Computed values

PdRh3Te6 (R3) was studied in DFT (r2SCAN), where its absorption of a small sphere in water (400 to 700 nm) equals 13 μm²/μm³ and its absorption of a small sphere in water (700 to 1350 nm) equals 5.8 μm²/μm³.
Within DFT (r2SCAN), ZnZr2 (Cmcm) is found to have an absorption of a small sphere in water (400 to 700 nm) of 15 μm²/μm³ and an absorption of a small sphere in water (700 to 1350 nm) of 4.7 μm²/μm³.
α-PdBi2 (C2/m) was studied in DFT (r2SCAN), where its absorption of a small sphere in water (400 to 700 nm) equals 12 μm²/μm³ and its absorption of a small sphere in water (700 to 1350 nm) equals 3.8 μm²/μm³.
Within DFT (r2SCAN), BiGaMg2 (P4/mmm) is found to have an absorption of a small sphere in water (400 to 700 nm) of 11 μm²/μm³ and an absorption of a small sphere in water (700 to 1350 nm) of 3.3 μm²/μm³.
Within DFT (r2SCAN), Ir2La2Ni (Immm) is found to have an absorption of a small sphere in water (400 to 700 nm) of 13 μm²/μm³ and an absorption of a small sphere in water (700 to 1350 nm) of 4.3 μm²/μm³.
Fe3Ir (Fm-3m) was studied in DFT (r2SCAN), where its absorption of a small sphere in water (400 to 700 nm) equals 15 μm²/μm³ and its absorption of a small sphere in water (700 to 1350 nm) equals 4.6 μm²/μm³.
Within r²SCAN+rVV10, La6GeP2Te3 (C2/m) is found to have an absorption of a small sphere in water (400 to 700 nm) of 10 μm²/μm³ and an absorption of a small sphere in water (700 to 1350 nm) of 9.8 μm²/μm³.
Within DFT (r2SCAN), LaLiSn2 (Cmcm) is found to have an absorption of a small sphere in water (400 to 700 nm) of 14 μm²/μm³ and an absorption of a small sphere in water (700 to 1350 nm) of 5.5 μm²/μm³.
Zr5Sn3Ge (P63/mcm) was studied in DFT (r2SCAN), where its absorption of a small sphere in water (400 to 700 nm) equals 13 μm²/μm³ and its absorption of a small sphere in water (700 to 1350 nm) equals 5.1 μm²/μm³.
AlMo2Si3 (P4mm) was studied in DFT (r2SCAN), where its absorption of a small sphere in water (400 to 700 nm) equals 5.2 μm²/μm³ and its absorption of a small sphere in water (700 to 1350 nm) equals 4.8 μm²/μm³.
Ag2AuPd (F-43m) was studied in DFT (r2SCAN), where its absorption of a small sphere in water (400 to 700 nm) equals 25 μm²/μm³ and its absorption of a small sphere in water (700 to 1350 nm) equals 5.4 μm²/μm³.
AlCu2Pd (F-43m) was studied in DFT (r2SCAN), where its absorption of a small sphere in water (400 to 700 nm) equals 40 μm²/μm³ and its absorption of a small sphere in water (700 to 1350 nm) equals 0.69 μm²/μm³.
Within DFT (r2SCAN), Ge3La (P63/mmc) is found to have an absorption of a small sphere in water (400 to 700 nm) of 11 μm²/μm³ and an absorption of a small sphere in water (700 to 1350 nm) of 2.8 μm²/μm³.
PtAuZn2 (Pmmm) was studied in DFT (r2SCAN), where its absorption of a small sphere in water (400 to 700 nm) equals 23 μm²/μm³ and its absorption of a small sphere in water (700 to 1350 nm) equals 3.7 μm²/μm³.
AuMg2Pd2Sc5 (P4/mbm) was studied in DFT (r2SCAN), where its absorption of a small sphere in water (400 to 700 nm) equals 25 μm²/μm³ and its absorption of a small sphere in water (700 to 1350 nm) equals 6.4 μm²/μm³.
Within DFT (r2SCAN), Ca2MgPt3Zn4 (P-4m2) is found to have an absorption of a small sphere in water (400 to 700 nm) of 24 μm²/μm³ and an absorption of a small sphere in water (700 to 1350 nm) of 4.7 μm²/μm³.
Within DFT (r2SCAN), Au2Lu (I4/mmm) is found to have an absorption of a small sphere in water (400 to 700 nm) of 18 μm²/μm³ and an absorption of a small sphere in water (700 to 1350 nm) of 7.5 μm²/μm³.
Within DFT (r2SCAN), Ag2MgZn (P4/mmm) is found to have an absorption of a small sphere in water (400 to 700 nm) of 17 μm²/μm³ and an absorption of a small sphere in water (700 to 1350 nm) of 2.4 μm²/μm³.
Within DFT (r2SCAN), PdInGa3 (P21/m) is found to have an absorption of a small sphere in water (400 to 700 nm) of 8.2 μm²/μm³ and an absorption of a small sphere in water (700 to 1350 nm) of 2.2 μm²/μm³.
Within DFT (r2SCAN), Au2Si2Y (I4/mmm) is found to have an absorption of a small sphere in water (400 to 700 nm) of 13 μm²/μm³ and an absorption of a small sphere in water (700 to 1350 nm) of 6.2 μm²/μm³.
Ag8In2Sn (C2/m) was studied in DFT (r2SCAN), where its absorption of a small sphere in water (400 to 700 nm) equals 16 μm²/μm³ and its absorption of a small sphere in water (700 to 1350 nm) equals 2.7 μm²/μm³.
AgAsBiO5 (C2/c) was studied in DFT (r2SCAN), where its absorption of a small sphere in water (400 to 700 nm) equals 7.7 μm²/μm³ and its absorption of a small sphere in water (700 to 1350 nm) equals 11 μm²/μm³.
Sc3Cu2Ga9 (Immm) was studied in DFT (r2SCAN), where its absorption of a small sphere in water (400 to 700 nm) equals 11 μm²/μm³ and its absorption of a small sphere in water (700 to 1350 nm) equals 4.0 μm²/μm³.
Within r²SCAN+rVV10, Bi3InLa (P21/m) is found to have an absorption of a small sphere in water (400 to 700 nm) of 12 μm²/μm³ and an absorption of a small sphere in water (700 to 1350 nm) of 3.9 μm²/μm³.